Computed values

Task: estimate the r2SCAN result for LaPd2Sn [No. 194].
Answer: electron occupation of the 5d subshell per lanthanum atom 2.0, centroid of the occupied La 5d PDOS (E_F = 0) -2.53 eV, electron occupation of the 4f subshell per lanthanum atom 0.2, centroid of the occupied La 4f PDOS (E_F = 0) -2.20 eV, electron occupation of the 4d subshell per palladium atom 9.3 and centroid of the occupied Pd 4d PDOS (E_F = 0) -3.22 eV

Q: What does r2SCAN give for Al9Ga3O19Sr [No. 194]?
A: The electron occupation of the 4s subshell per gallium atom is 0.5, the VBM-referenced center of mass of the occupied Ga 4s partial DOS is -6.49 eV, the electron occupation of the 4p subshell per gallium atom is 0.8, the VBM-referenced center of mass of the occupied Ga 4p partial DOS is -4.33 eV, the electron occupation of the 3p subshell per aluminum atom is 0.7 and the VBM-referenced center of mass of the occupied Al 3p partial DOS is -4.06 eV.

Q: What does r2SCAN+U give for maricite NaMnPO4 [Pnma]?
A: The electron occupation of the 3d subshell per manganese atom is 5.2, the VBM-referenced center of mass of the occupied Mn 3d partial DOS is -2.35 eV, the electron occupation of the 3p subshell per phosphorus atom is 1.1, the VBM-referenced center of mass of the occupied P 3p partial DOS is -6.23 eV, the electron occupation of the 2p subshell per oxygen atom is 5.1 and the VBM-referenced center of mass of the occupied O 2p partial DOS is -3.98 eV.

Q: What does r2SCAN give for Zr13Zn2 [P-1]?
A: The electron occupation of the 4d subshell per zirconium atom is 3.2, the centroid of the occupied Zr 4d PDOS (E_F = 0) is -1.40 eV, the electron occupation of the 3d subshell per zinc atom is 9.9 and the centroid of the occupied Zn 3d PDOS (E_F = 0) is -7.11 eV.

Q: What does r2SCAN give for CaO8Se2U [No. 2]?
A: The electron occupation of the 6d subshell per uranium atom is 1.7, the VBM-referenced center of mass of the occupied U 6d partial DOS is -3.63 eV, the electron occupation of the 5f subshell per uranium atom is 2.6, the VBM-referenced center of mass of the occupied U 5f partial DOS is -2.01 eV, the electron occupation of the 4p subshell per selenium atom is 2.1 and the VBM-referenced center of mass of the occupied Se 4p partial DOS is -4.65 eV.

Q: What does r2SCAN give for Cr3SiW2 [No. 166]?
A: The electron occupation of the 5d subshell per tungsten atom is 5.0, the centroid of the occupied W 5d PDOS (E_F = 0) is -3.00 eV, the electron occupation of the 3d subshell per chromium atom is 5.2, the centroid of the occupied Cr 3d PDOS (E_F = 0) is -2.61 eV, the electron occupation of the 3p subshell per silicon atom is 2.9 and the centroid of the occupied Si 3p PDOS (E_F = 0) is -4.84 eV.

Task: estimate the r2SCAN result for Na6O6U [No. 148].
Answer: electron occupation of the 6d subshell per uranium atom 1.8, VBM-referenced center of mass of the occupied U 6d partial DOS -2.60 eV, electron occupation of the 5f subshell per uranium atom 2.5, VBM-referenced center of mass of the occupied U 5f partial DOS -1.33 eV, electron occupation of the 2p subshell per oxygen atom 4.9 and VBM-referenced center of mass of the occupied O 2p partial DOS -1.36 eV

Task: estimate the r2SCAN result for Ag2F7Ge [No. 15].
Answer: electron occupation of the 2p subshell per fluorine atom 5.6 and VBM-referenced center of mass of the occupied F 2p partial DOS -3.66 eV

Task: estimate the r2SCAN+U result for CdGaCrO4 [Imma].
Answer: electron occupation of the 4d subshell per cadmium atom 9.9, VBM-referenced center of mass of the occupied Cd 4d partial DOS -6.91 eV, electron occupation of the 4s subshell per gallium atom 0.5, VBM-referenced center of mass of the occupied Ga 4s partial DOS -5.99 eV, electron occupation of the 4p subshell per gallium atom 0.7 and VBM-referenced center of mass of the occupied Ga 4p partial DOS -4.22 eV

Task: estimate the r2SCAN result for Ga2HfRh3 [No. 164].
Answer: electron occupation of the 5d subshell per hafnium atom 2.8, centroid of the occupied Hf 5d PDOS (E_F = 0) -3.83 eV, electron occupation of the 4d subshell per rhodium atom 8.4, centroid of the occupied Rh 4d PDOS (E_F = 0) -3.37 eV, electron occupation of the 4s subshell per gallium atom 1.0 and centroid of the occupied Ga 4s PDOS (E_F = 0) -8.06 eV

Task: estimate the r2SCAN+rVV10 result for S2Se3Y6 [No. 166].
Answer: electron occupation of the 4d subshell per yttrium atom 2.2, electron occupation of the 4p subshell per selenium atom 4.6, centroid of the occupied Se 4p PDOS (E_F = 0) -5.27 eV, electron occupation of the 3p subshell per sulfur atom 4.6 and centroid of the occupied S 3p PDOS (E_F = 0) -5.45 eV

Task: estimate the r2SCAN+rVV10 result for C18H16FN [No. 2].
Answer: electron occupation of the 2p subshell per carbon atom 2.8, VBM-referenced center of mass of the occupied C 2p partial DOS -5.19 eV, electron occupation of the 1s subshell per hydrogen atom 0.7, VBM-referenced center of mass of the occupied H 1s partial DOS -6.17 eV, electron occupation of the 2p subshell per nitrogen atom 3.7 and VBM-referenced center of mass of the occupied N 2p partial DOS -5.28 eV

Task: estimate the r2SCAN result for C15 Be2Cu.
Answer: electron occupation of the 3d subshell per copper atom 9.6 and centroid of the occupied Cu 3d PDOS (E_F = 0) -3.68 eV

Q: What does r2SCAN+rVV10 give for Pb3Te6Tl2U [No. 12]?
A: The electron occupation of the 6d subshell per uranium atom is 2.4, the electron occupation of the 5f subshell per uranium atom is 2.9, the VBM-referenced center of mass of the occupied U 5f partial DOS is -0.72 eV, the electron occupation of the 5s subshell per tellurium atom is 1.7, the VBM-referenced center of mass of the occupied Te 5s partial DOS is -10.70 eV and the electron occupation of the 5p subshell per tellurium atom is 4.3.

Q: What does r2SCAN give for AmK4Nb5O15 [No. 12]?
A: The electron occupation of the 4d subshell per niobium atom is 2.6, the centroid of the occupied Nb 4d PDOS (E_F = 0) is -6.02 eV, the electron occupation of the 2p subshell per oxygen atom is 4.9 and the centroid of the occupied O 2p PDOS (E_F = 0) is -4.89 eV.

Q: What does r2SCAN+U give for CNa3NiO7P [No. 11]?
A: The electron occupation of the 2p subshell per oxygen atom is 5.0 and the VBM-referenced center of mass of the occupied O 2p partial DOS is -2.99 eV.

Task: estimate the r2SCAN result for CoMg13 [No. 12].
Answer: electron occupation of the 3d subshell per cobalt atom 8.2 and centroid of the occupied Co 3d PDOS (E_F = 0) -1.54 eV

Task: estimate the r2SCAN result for Nd4PdO7 [P-1].
Answer: electron occupation of the 5d subshell per neodymium atom 1.3, VBM-referenced center of mass of the occupied Nd 5d partial DOS -2.48 eV, electron occupation of the 4d subshell per palladium atom 8.6, VBM-referenced center of mass of the occupied Pd 4d partial DOS -2.22 eV, electron occupation of the 2p subshell per oxygen atom 4.9 and VBM-referenced center of mass of the occupied O 2p partial DOS -2.04 eV

Task: estimate the r2SCAN result for GaIn6Mg2 [No. 12].
Answer: electron occupation of the 4p subshell per gallium atom 2.1 and centroid of the occupied Ga 4p PDOS (E_F = 0) -3.28 eV

Task: estimate the r2SCAN result for Ba2In4MgZn3 [No. 115].
Answer: electron occupation of the 5p subshell per indium atom 3.0 and centroid of the occupied In 5p PDOS (E_F = 0) -1.93 eV

Q: What does r2SCAN give for Ag3Ca2Mg5 [No. 36]?
A: The electron occupation of the 4d subshell per silver atom is 9.9 and the centroid of the occupied Ag 4d PDOS (E_F = 0) is -5.32 eV.

Q: What does r2SCAN+rVV10 give for C17H18O4S [No. 4]?
A: The electron occupation of the 3p subshell per sulfur atom is 1.4 and the VBM-referenced center of mass of the occupied S 3p partial DOS is -7.16 eV.

Task: estimate the r2SCAN result for In7LaNi5 [No. 44].
Answer: electron occupation of the 5d subshell per lanthanum atom 2.5, centroid of the occupied La 5d PDOS (E_F = 0) -2.50 eV, electron occupation of the 4f subshell per lanthanum atom 0.2, centroid of the occupied La 4f PDOS (E_F = 0) -1.67 eV, electron occupation of the 3d subshell per nickel atom 8.9 and centroid of the occupied Ni 3d PDOS (E_F = 0) -1.56 eV

Q: What does r2SCAN+rVV10 give for C3H8AgN5O2 [No. 4]?
A: The electron occupation of the 4d subshell per silver atom is 9.8, the VBM-referenced center of mass of the occupied Ag 4d partial DOS is -2.39 eV, the electron occupation of the 2p subshell per carbon atom is 2.1, the VBM-referenced center of mass of the occupied C 2p partial DOS is -5.67 eV, the electron occupation of the 2p subshell per oxygen atom is 4.6 and the VBM-referenced center of mass of the occupied O 2p partial DOS is -3.64 eV.

Q: What does r2SCAN give for LiBS3 [Pnma]?
A: The electron occupation of the 2p subshell per boron atom is 2.3, the electron occupation of the 3p subshell per sulfur atom is 4.4 and the VBM-referenced center of mass of the occupied S 3p partial DOS is -3.53 eV.

Task: estimate the r2SCAN+rVV10 result for BaSrBe2Cl8 [R-3].
Answer: electron occupation of the 5p subshell per barium atom 6.0, VBM-referenced center of mass of the occupied Ba 5p partial DOS -11.02 eV, electron occupation of the 3p subshell per chlorine atom 5.6 and VBM-referenced center of mass of the occupied Cl 3p partial DOS -1.44 eV

Q: What does r2SCAN give for TiPd4Zn2In [P4/mmm]?
A: The electron occupation of the 3d subshell per titanium atom is 2.8, the centroid of the occupied Ti 3d PDOS (E_F = 0) is -2.32 eV, the electron occupation of the 4d subshell per palladium atom is 9.4, the centroid of the occupied Pd 4d PDOS (E_F = 0) is -3.59 eV, the electron occupation of the 3d subshell per zinc atom is 10 and the centroid of the occupied Zn 3d PDOS (E_F = 0) is -7.49 eV.

Q: What does r2SCAN give for AsGe2Sc6Te3 [No. 12]?
A: The electron occupation of the 3d subshell per scandium atom is 1.8, the centroid of the occupied Sc 3d PDOS (E_F = 0) is -2.59 eV, the electron occupation of the 4s subshell per germanium atom is 1.5, the centroid of the occupied Ge 4s PDOS (E_F = 0) is -8.51 eV, the electron occupation of the 4p subshell per germanium atom is 3.5 and the centroid of the occupied Ge 4p PDOS (E_F = 0) is -2.03 eV.

Q: What does r2SCAN give for Ge2LaPd5Sr [No. 123]?
A: The electron occupation of the 5d subshell per lanthanum atom is 1.9, the centroid of the occupied La 5d PDOS (E_F = 0) is -2.80 eV, the electron occupation of the 4f subshell per lanthanum atom is 0.2, the centroid of the occupied La 4f PDOS (E_F = 0) is -2.16 eV, the electron occupation of the 4d subshell per palladium atom is 9.4 and the centroid of the occupied Pd 4d PDOS (E_F = 0) is -2.97 eV.

Q: What does r2SCAN+rVV10 give for C14H20N6NiS4 [No. 2]?
A: The electron occupation of the 3d subshell per nickel atom is 8.7, the VBM-referenced center of mass of the occupied Ni 3d partial DOS is -1.94 eV, the electron occupation of the 2p subshell per carbon atom is 2.6, the VBM-referenced center of mass of the occupied C 2p partial DOS is -6.47 eV, the electron occupation of the 2p subshell per nitrogen atom is 3.2 and the VBM-referenced center of mass of the occupied N 2p partial DOS is -5.56 eV.

Q: What does r2SCAN+rVV10 give for C2H2CdClN3 [No. 15]?
A: The electron occupation of the 4d subshell per cadmium atom is 10, the VBM-referenced center of mass of the occupied Cd 4d partial DOS is -6.46 eV, the electron occupation of the 2p subshell per carbon atom is 2.8, the VBM-referenced center of mass of the occupied C 2p partial DOS is -4.36 eV, the electron occupation of the 2p subshell per nitrogen atom is 3.4 and the VBM-referenced center of mass of the occupied N 2p partial DOS is -3.85 eV.

Task: estimate the r2SCAN+rVV10 result for C7H8N2O [C2/c].
Answer: electron occupation of the 2p subshell per carbon atom 2.7, VBM-referenced center of mass of the occupied C 2p partial DOS -5.07 eV, electron occupation of the 1s subshell per hydrogen atom 0.7, VBM-referenced center of mass of the occupied H 1s partial DOS -5.74 eV, electron occupation of the 2p subshell per oxygen atom 4.7 and VBM-referenced center of mass of the occupied O 2p partial DOS -2.96 eV